Computed values

r2SCAN+U predicts that trigonal TlMo6O17 (P-3m1) has a total magnetization per formula unit of 0.00 μ_B.